First-principles data

C10H4O2S2 (P21/c, monoclinic)
functional: r2SCAN+rVV10
field gradient Vzz (O): -17.2 ×10²¹ V/m²
field gradient's asymmetry (O): 0.15
quadrupole coupling size (O): 10.7 MHz
highest NQR line (O): 3.18 MHz
field gradient Vzz (S): 15.0 ×10²¹ V/m²
field gradient's asymmetry (S): 0.23

LaCuAu2 (I4/mmm, tetragonal)
functional: mBEEF
density of states within about 0.2 eV of the Fermi level: 0.403 states/eV per atom
mean Fermi velocity: 6.841 10⁵ m/s

ML MoS2/ZrN(100) interface
functional: r2SCAN+rVV10
unrelaxed work of separation: 1.228 J/m²
spacing: 2.848 Å
work function of the contact: 2.205 eV
change of vacuum level on adding the sheet: 2.249 eV

C14H20ClIrN2S (P-1, triclinic)
functional: r2SCAN+rVV10
cohesive energy with spin-orbit coupling: 4.60 eV/atom

Ag(NH3)CN (Pbcm)
functional: r2SCAN+rVV10
electron density of states mass: 1.4 m_e
effective density of conduction states at 300 K: 4.2e+19 per cm³
distance to the next conduction band: 0.00 eV
hole mass: 0.77 m_e
hole density of states mass: 1.4 m_e
effective density of valence states at 300 K: 4.2e+19 per cm³

ZnIn2SiP4 (I-42m)
functional: r2SCAN+rVV10
energy above competing phases: 32 meV/atom

Ba2SrIn (I-4, tetragonal), (100) surface plane, film 14.1 angstroms in thickness
functional: PBEsol
density of states within about 0.2 eV of the Fermi level: 1.428 states/eV per atom

NaTa0.25Sb0.75O3/YGaO3 heterojunction, (001) orientation, at the in-plane lattice constant of SrTiO3
functional: a dielectric-dependent hybrid+SOC
hole barrier from the first layer into the second: -0.693 eV
calculated first layer's gap: 4.321 eV
calculated second layer's gap: 5.972 eV

Ta6Fe7 (R-3m, rhombohedral)
functional: Meep, on r2SCAN
wire-grid extinction ratio at 193 nm: 18.6 dB
wire-grid transmittance at 193 nm: 32 %

BeZn2STeSe (C2, monoclinic)
functional: HSE06
calculated smallest direct gap: 2.626 eV

Ca3FeO6 (R-3, rhombohedral)
functional: r2SCANh
calculated band gap: 0.00 eV

V3WNi2N (Fd-3m, cubic)
functional: r2SCAN
density: 9.54 g/cm³
energy above competing phases: 72 meV/atom
cohesive energy: 5.65 eV/atom
states at Fermi level: 0.41 per eV per atom

zinc-blende gallium antimonide, zinc on the gallium site
functional: HSE06
net spin moment (charge -1): 0 μB

ordered Cs1.875Rb0.125TaI6 (F-43m, cubic)
functional: r2SCAN+rVV10
net moment: 0.11 μB/atom

LaTiTaO6 (C2, monoclinic), holes in the valence band
functional: r2SCAN+SOC
highest power factor over relaxation time (300 K): 8.9 ×10¹⁰ W/(m K² s)
highest power factor over relaxation time (600 K): 16 ×10¹⁰ W/(m K² s)
highest power factor over relaxation time (900 K): 18 ×10¹⁰ W/(m K² s)

sodium hexathiohypodiphosphate (Na4P2S6) (C2/m, monoclinic)
functional: r2SCAN
mean electron mass: 0.67 m_e